{"compound": "monoclinic Sr2PdIn2", "space_group": "C2/m", "method": "DFT (r2SCAN)", "convex hull distance ΔE_hull [meV/atom]": 31, "cohesive energy [eV/atom]": 3.12, "DOS at the Fermi level [per eV per atom]": 0.53, "band-structure Sommerfeld coefficient γ_band [mJ/(mol K²)]": 6.20, "density [g cm⁻³]": 5.70}
{"compound": "monoclinic Ca3NbO6", "space_group": "P21/c", "method": "DFT (r2SCAN)", "convex hull distance ΔE_hull [meV/atom]": 104, "cohesive energy [eV/atom]": 5.95, "DOS at the Fermi level [per eV per atom]": 0.29, "band-structure Sommerfeld coefficient γ_band [mJ/(mol K²)]": 6.9, "density [g cm⁻³]": 3.87}
{"compound": "SrYAl", "space_group": "Cmcm", "method": "DFT (r2SCAN)", "convex hull distance ΔE_hull [meV/atom]": 74, "cohesive energy [eV/atom]": 3.41, "DOS at the Fermi level [per eV per atom]": 0.71, "band-structure Sommerfeld coefficient γ_band [mJ/(mol K²)]": 5.04, "density [g cm⁻³]": 3.16}
{"compound": "orthorhombic ZnTaNbO6", "space_group": "P21212", "method": "DFT (r2SCAN)", "C_v(50 K) [J/(mol K)]": 23.4, "C_v(100 K) [J/(mol K)]": 69.3, "C_v(200 K) [J/(mol K)]": 134.1, "C_v(298 K) [J/(mol K)]": 169.2, "C_v(600 K) [J/(mol K)]": 207.0, "C_v(1000 K) [J/(mol K)]": 217.8}
{"compound": "cubic HfVCr4", "space_group": "F-43m", "method": "DFT (r2SCAN)", "convex hull distance ΔE_hull [meV/atom]": 171, "cohesive energy [eV/atom]": 3.99, "DOS at the Fermi level [per eV per atom]": 0.57, "band-structure Sommerfeld coefficient γ_band [mJ/(mol K²)]": 8.10, "density [g cm⁻³]": 8.97, "formation energy with SOC [eV/atom]": 0.167}
{"compound": "monoclinic TaSeCl", "space_group": "P21/m", "method": "r2SCAN+rVV10", "convex hull distance ΔE_hull [meV/atom]": 32, "cohesive energy [eV/atom]": 5.31, "DOS at the Fermi level [per eV per atom]": 0.18, "band-structure Sommerfeld coefficient γ_band [mJ/(mol K²)]": 1.26, "density [g cm⁻³]": 7.26, "formation energy with SOC [eV/atom]": -1.190}
{"compound": "rhombohedral CaNiCuGa", "space_group": "R3m", "method": "DFT (r2SCAN)", "convex hull distance ΔE_hull [meV/atom]": 48, "cohesive energy [eV/atom]": 3.70, "DOS at the Fermi level [per eV per atom]": 0.47, "band-structure Sommerfeld coefficient γ_band [mJ/(mol K²)]": 4.40, "density [g cm⁻³]": 5.25}
{"compound": "Pt7Zn12(s)", "method": "DFT (r2SCAN)", "volume change on formation from the elements [%]": -0.80, "formation enthalpy [kJ/mol]": -992.9, "energy relative to competing phases [kJ/mol]": -138.7}
{"compound": "Sr5(AsO4)3F apatite", "method": "DFT (r2SCAN)", "C_v(50 K) [J/(mol K)]": 99, "C_v(100 K) [J/(mol K)]": 220, "C_v(200 K) [J/(mol K)]": 344, "C_v(298 K) [J/(mol K)]": 407, "C_v(600 K) [J/(mol K)]": 483, "C_v(1000 K) [J/(mol K)]": 508}
{"compound": "tetragonal LuCu2O4", "space_group": "I41/a", "system": "uniaxial strain ∥ [001]: +2%", "method": "PBEsol+DMFT", "electronic specific-heat coefficient γ [mJ/(mol K²)]": 20.216}
{"compound": "tetragonal NiSi2", "space_group": "I4/mcm", "method": "PBEsol+DMFT", "electronic specific-heat coefficient γ [mJ/(mol K²)]": 2.106}
{"compound": "hexagonal MgNi3 (10-10) surface", "space_group": "P63/mmc", "system": "8.9 Å thin film", "method": "PBEsol+DMFT", "electronic specific-heat coefficient γ [mJ/(mol K²)]": 50.16}
{"compound": "LaTmO3", "space_group": "Pnma", "method": "DFT (r2SCAN)", "C_v(50 K) [J/(mol K)]": 24.0, "C_v(100 K) [J/(mol K)]": 54.0, "C_v(200 K) [J/(mol K)]": 89.0, "C_v(298 K) [J/(mol K)]": 105.0, "C_v(600 K) [J/(mol K)]": 119.0, "C_v(1000 K) [J/(mol K)]": 122.5}
{"compound": "orthorhombic Sc6Ni2In", "space_group": "Immm", "method": "DFT (r2SCAN)", "convex hull distance ΔE_hull [meV/atom]": 3, "cohesive energy [eV/atom]": 4.38, "DOS at the Fermi level [per eV per atom]": 0.94, "band-structure Sommerfeld coefficient γ_band [mJ/(mol K²)]": 19.89, "density [g cm⁻³]": 4.52}
{"compound": "TiPd6Ag", "space_group": "P4/mmm", "method": "DFT (r2SCAN)", "convex hull distance ΔE_hull [meV/atom]": 19, "cohesive energy [eV/atom]": 4.39, "DOS at the Fermi level [per eV per atom]": 0.74, "band-structure Sommerfeld coefficient γ_band [mJ/(mol K²)]": 13.92, "density [g cm⁻³]": 10.9}
{"compound": "trigonal VMo2Se6", "space_group": "P-31m", "method": "PBEsol+DMFT", "electronic specific-heat coefficient γ [mJ/(mol K²)]": 8.991}